formula; space group; system; theory; γ_surf [J/m2]
CuInTe2; I-42d; (101) surface; r²SCAN; 0.40